Computed values

crystal  symmetry  functional  result
hexagonal-diamond Ge  P6₃/mmc  LDA  volume of the conventional unit cell (4 atoms) 91.04 Å³; volume per atom 22.76 Å³
TiMoN2  P4/mmm  LDA  volume of the conventional unit cell 37.58 Å³; number of atoms in the cell 4; volume per atom 9.396 Å³